HgCdS₂ [#26] by B3LYP (remark: doubtful: it includes the strain energy of another functional's geometry) => total-energy difference E − E(ordered Pna21) 0.063 meV per atom